compound; symmetry; method; result
La7In; Fm-3m; r²SCAN; "unit cell volume (32 atoms) 1092 Å³; volume per atom 34.13 Å³"
ZnCdGa4O8; C2/m; GFN1-xTB (tight binding); "unit cell volume 321.7 Å³; number of formula units Z 2"
tetragonal In2AlAsSb2; I-4m2, no. 119; PET-OMat-S (machine-learned potential); "unit cell volume 384.3 Å³; number of formula units Z 2"
tetragonal CHN; -; rev-vdW-DF2; "unit cell volume 77.60 Å³; number of formula units Z 2"
orthorhombic Ca6Cu6BiSbP4; Amm2, no. 38; r2SCANh; unit cell volume (Z = 2) 731.5 Å³
In2Al5PAs6; Cm; PET-OMAD-S+D3(BJ) (machine-learned potential); unit cell volume (28 atoms) 649.5 Å³
cubic NbMn4Zn; F-43m, no. 216; r²SCAN; unit cell volume (24 atoms) 324.5 Å³
hexagonal Li3Ag; P63/mmc, no. 194; PET-OMAD-S (machine-learned potential); "unit cell volume (8 atoms) 132.2 Å³; volume per atom 16.52 Å³"